DFT results

| compound | space group | method | remark | B/G | longitudinal sound velocity [km s⁻¹] | shear-wave speed c_s [km s⁻¹] | mean sound velocity v_m [km s⁻¹] | θ_D [K] | amorphous limit of the lattice thermal conductivity [W/(m K)] |
|---|---|---|---|---|---|---|---|---|---|
| Y3Mg2Ru | Cmmm | DFT (r2SCAN) | metallic, and in good metals electrons carry most of the heat | 1.94 | 4.50 | 2.49 | 2.77 | 282 | 0.62 |
| Cs₂ZnO₂ | P2₁/c | DFT (r2SCAN) | - | 3.23 | 2.92 | 1.37 | 1.54 | 159 | 0.38 |
| Ti₃NbGa₂N₂ | P3m1 | DFT (r2SCAN) | metallic, and in good metals electrons carry most of the heat | 1.58 | 7.20 | 4.22 | 4.68 | 590 | 1.6 |
| nickel germanide | C2/m | DFT (r2SCAN) | metallic, and in good metals electrons carry most of the heat | 2.25 | 5.41 | 2.86 | 3.20 | 402 | 1.1 |
| TiTaFe₂Ir₂Al₂ | P4̄m2 | DFT (r2SCAN) | metallic, and in good metals electrons carry most of the heat | 2.12 | 5.42 | 2.92 | 3.26 | 405 | 1.1 |
| Na₂UF₈ | I4/mmm | DFT (r2SCAN) | - | 2.31 | 3.12 | 1.63 | 1.83 | 224 | 0.60 |
| Sr3Si2P4 | C2/c | r2SCAN+rVV10 | - | 1.48 | 5.57 | 3.32 | 3.68 | 375 | 0.80 |
| TaNb₂W₂ | Cmcm | DFT (r2SCAN) | metallic, and in good metals electrons carry most of the heat | 4.04 | 4.62 | 1.99 | 2.25 | 261 | 0.72 |
| Y4PtSe2S | P2/m | DFT (r2SCAN) | metallic, and in good metals electrons carry most of the heat | 1.83 | 4.48 | 2.52 | 2.81 | 291 | 0.64 |
| NbRh₂Ir | P4/mmm | DFT (r2SCAN) | metallic, and in good metals electrons carry most of the heat | 1.66 | 6.18 | 3.57 | 3.97 | 483 | 1.2 |
| ordered Hf₂.₅Zr₂.₅Sn₃ | Amm2 | DFT (r2SCAN) | metallic, and in good metals electrons carry most of the heat | 2.00 | 4.49 | 2.46 | 2.74 | 290 | 0.66 |
| europium dicarbide | I4/mmm | DFT (r2SCAN) | - | 1.92 | 4.10 | 2.27 | 2.53 | 295 | 0.74 |
| Ba₂Cd(BO₃)₂ | C2/m | DFT (r2SCAN) | - | 2.45 | 4.94 | 2.54 | 2.85 | 355 | 0.98 |
| V₂WBr₁₂ | C2/m | r2SCAN+U+rVV10 | - | 1.59 | 2.55 | 1.49 | 1.66 | 161 | 0.33 |
| LaNiRhSnP | P4/nmm | DFT (r2SCAN) | metallic, and in good metals electrons carry most of the heat | 2.68 | 4.87 | 2.43 | 2.73 | 308 | 0.78 |
| Nb₃SiB | Cmcm | DFT (r2SCAN) | metallic, and in good metals electrons carry most of the heat | 1.80 | 7.16 | 4.04 | 4.50 | 544 | 1.4 |
| La₂NiSi₂ | C2/m | DFT (r2SCAN) | metallic, and in good metals electrons carry most of the heat | 1.80 | 4.65 | 2.63 | 2.92 | 308 | 0.69 |
| CrBe2 | P63/mmc | DFT (r2SCAN) | - | 0.73 | 9.21 | 6.41 | 6.97 | 980 | 2.7 |
| ZrRhCuAl | F4̄3m | DFT (r2SCAN) | metallic, and in good metals electrons carry most of the heat | 4.89 | 5.21 | 2.09 | 2.36 | 283 | 0.84 |
| GdIrSi | Pnma | DFT (r2SCAN) | metallic, and in good metals electrons carry most of the heat | 2.10 | 4.48 | 2.42 | 2.70 | 306 | 0.75 |
| MgZnS2 | Cm | DFT (r2SCAN) | - | 2.56 | 5.86 | 2.97 | 3.33 | 358 | 0.86 |
| Pd₇ZnAs₂ | I4/mmm | DFT (r2SCAN) | metallic, and in good metals electrons carry most of the heat | 3.42 | 4.66 | 2.14 | 2.41 | 286 | 0.79 |
| LaMg₄Pd | Pmma | DFT (r2SCAN) | metallic, and in good metals electrons carry most of the heat | 2.13 | 4.44 | 2.39 | 2.67 | 276 | 0.62 |
| Ba3(PSe4)(PO4) | P-1 | DFT (r2SCAN) | - | 2.43 | 3.41 | 1.76 | 1.97 | 206 | 0.48 |
| AgMnZrS4 | Imma | DFT (r2SCAN) | - | 3.21 | 4.78 | 2.24 | 2.52 | 272 | 0.68 |
| PdAu₂Zn₅ | I4/mmm | DFT (r2SCAN) | metallic, and in good metals electrons carry most of the heat | 4.37 | 3.84 | 1.61 | 1.82 | 220 | 0.65 |
| Gd₅Y₁₁O₂₄ | P1 | DFT (r2SCAN) | - | 2.31 | 6.27 | 3.29 | 3.68 | 442 | 1.2 |
| Mo₃Mn₃B₈ | Pmm2 | DFT (r2SCAN) | metallic, and in good metals electrons carry most of the heat | 1.35 | 8.57 | 5.23 | 5.78 | 831 | 2.5 |
| Ti2ON2 | P1 | DFT (r2SCAN) | - | 2.01 | 9.25 | 5.06 | 5.64 | 768 | 2.3 |
| La₆InBi₂Te₃ | C2/m | r2SCAN+rVV10 | metallic, and in good metals electrons carry most of the heat | 1.92 | 3.63 | 2.01 | 2.24 | 204 | 0.40 |
| CaLaCo₄B₄ | P4/mmm | DFT (r2SCAN) | metallic, and in good metals electrons carry most of the heat | 1.44 | 6.34 | 3.81 | 4.21 | 536 | 1.4 |
| LaZnIn₄ | P2₁/m | DFT (r2SCAN) | metallic, and in good metals electrons carry most of the heat | 3.90 | 3.21 | 1.40 | 1.58 | 161 | 0.39 |